Computed values

formula & space group & theory & result \\
\hline
Ga4P3N & P-43m & PET-MAD-S 1.6 (machine-learned potential) & cell volume (8 atoms) 141.8 Å³; volume per atom 17.72 Å³ \\
Tl₃LiF₄ & Cmm2, orthorhombic & r2SCAN+rVV10 & cell volume 315.5 Å³; number of atoms in the cell 16 \\